{"formula": "rhombohedral intermetallic BaRh2Cd", "sg": "R-3m", "xc": "rMS-RPBEl", "cell volume (hexagonal axes) [Å³]": 310.7, "number of atoms in the cell": 12}
{"formula": "orthorhombic strontium platinum germanide SrPtGe3", "sg": "Fmm2", "xc": "SevenNet-l3i5 (machine-learned potential)", "cell volume (Z = 4) [Å³]": 426.4, "volume per atom [Å³]": 21.32}
{"formula": "hexagonal cesium tungsten oxide Cs2WO3", "sg": "P-62c", "xc": "GGA-PBEsol", "cell volume [Å³]": 335.2, "number of formula units Z": 2}
{"formula": "rhombohedral platinum selenide Pt3Se8", "sg": "R-3", "xc": "GGA-PBEsol", "cell volume (hexagonal axes, Z = 3) [Å³]": 651.8}
{"formula": "Au2In2Te3Se", "sg": "P1", "xc": "GGA-PBEsol", "cell volume [Å³]": 228.8, "number of formula units Z": 1, "volume per atom [Å³]": 28.60}
{"formula": "orthorhombic ScTeS", "sg": "Cmcm", "xc": "r²SCAN+rVV10", "cell volume (Z = 4) [Å³]": 299.2}
{"formula": "Ge", "sg": "I4/mmm", "xc": "r²SCAN-L", "cell volume (2 atoms) [Å³]": 38.68, "volume per atom [Å³]": 19.34}
{"formula": "Sm3CuSnS7", "sg": "P63", "xc": "r²SCAN", "cell volume [Å³]": 533.3, "number of formula units Z": 2}
{"formula": "orthorhombic BST50 (BaSrTi2O6)", "sg": "Amm2", "xc": "PET-OMat-S+D3(BJ) (machine-learned potential)", "cell volume (20 atoms) [Å³]": 251.0, "volume per atom [Å³]": 12.55}
{"formula": "Ba2Cu2BiSb", "sg": "P-4m2", "xc": "r²SCAN", "cell volume (12 atoms) [Å³]": 360.8}
{"formula": "orthorhombic hafnium zirconium oxide Hf3ZrO8", "sg": "Cmmm", "xc": "CHGNet 0.3.0 (machine-learned potential)", "cell volume (24 atoms) [Å³]": 264.2, "volume per atom [Å³]": 11.01}
{"formula": "orthorhombic Zr4N3O", "sg": "Cmmm", "xc": "HSE03+SOC", "cell volume (16 atoms) [Å³]": 191.0}
{"formula": "orthorhombic zinc aluminate (ZnAl2O4)", "sg": "Cmcm", "xc": "GGA-PBEsol", "cell volume (Z = 4) [Å³]": 242.9}
{"formula": "Sr4Sb2O", "sg": "I4mm", "xc": "DFT-LDA", "remark": "doubtful", "cell volume (14 atoms) [Å³]": 401.2, "volume per atom [Å³]": 28.66}
{"formula": "rhombohedral zirconium tantalum carbide ZrTa4C5", "sg": "R-3m", "xc": "GGA-PBE", "cell volume (hexagonal axes, Z = 3) [Å³]": 346.4}
{"formula": "tetragonal Cd2SnSiP4", "sg": "I-4", "xc": "r²SCAN", "cell volume [Å³]": 373.0, "number of formula units Z": 2}
{"formula": "orthorhombic strontium magnesium germanide SrMgGe", "sg": "Pnma", "xc": "r²SCAN", "cell volume (Z = 4) [Å³]": 309.2}
{"formula": "L12 YPd3", "xc": "PBE+D3", "cell volume [Å³]": 67.40, "number of formula units Z": 1}
{"formula": "orthorhombic PbZn3Se3Te", "sg": "Pmm2", "xc": "r²SCAN", "cell volume (Z = 1) [Å³]": 222.4, "volume per atom [Å³]": 27.80}
{"formula": "orthorhombic Be26Si3P16", "sg": "C222", "xc": "r²SCAN", "cell volume [Å³]": 1203, "number of formula units Z": 2}
{"formula": "tetragonal calcium cobalt aluminum silicide CaCoAlSi2", "sg": "I-4m2", "xc": "mBEEF", "cell volume [Å³]": 161.5, "number of formula units Z": 2}
{"formula": "tetragonal thorium gold silicide ThAu2Si2", "sg": "I4/mmm", "xc": "r²SCAN", "cell volume [Å³]": 191.5, "number of atoms in the cell": 10}
{"formula": "Bi2Se3", "sg": "R-3m", "xc": "HSE06+D3", "cell volume (hexagonal axes) [Å³]": 408.9, "number of formula units Z": 3, "volume per atom [Å³]": 27.26}
{"formula": "ZnHgWO4", "sg": "Cc", "xc": "DFT-LDA", "cell volume [Å³]": 395.9, "number of formula units Z": 4}
{"formula": "KGeBr3", "sg": "Imma", "xc": "r²SCAN+rVV10", "cell volume [Å³]": 625.8, "number of atoms in the cell": 20}
{"formula": "rhombohedral indium gallium sulfide InGaS2", "sg": "R3m", "xc": "r²SCAN+rVV10", "cell volume (hexagonal axes, 12 atoms) [Å³]": 286.3, "volume per atom [Å³]": 23.86}
{"formula": "rhombohedral Bi2TeI", "sg": "R-3m", "xc": "rev-vdW-DF2", "cell volume (hexagonal axes, Z = 6) [Å³]": 909.6}
{"formula": "cubic intermetallic WNi3", "sg": "Pm-3m", "xc": "MACE-MPA-0 (machine-learned potential)", "cell volume (Z = 1) [Å³]": 47.97, "volume per atom [Å³]": 11.99}
{"formula": "tetragonal intermetallic Ga2Ta3", "sg": "P4/mbm", "xc": "PET-OMAD-S (machine-learned potential)", "cell volume [Å³]": 162.0, "number of atoms in the cell": 10}
{"formula": "hexagonal nickel carbide (Ni3C)", "sg": "P6322", "xc": "DFT-LDA", "cell volume (Z = 2) [Å³]": 73.80, "volume per atom [Å³]": 9.226}
{"formula": "monoclinic silicon dioxide (SiO2)", "sg": "C2", "xc": "non-SCC DFTB (tight binding)", "cell volume (Z = 8) [Å³]": 388.9}
{"formula": "trigonal intermetallic NbAlMo", "sg": "P3m1", "xc": "GGA-PBEsol", "cell volume (3 atoms) [Å³]": 48.11, "volume per atom [Å³]": 16.04}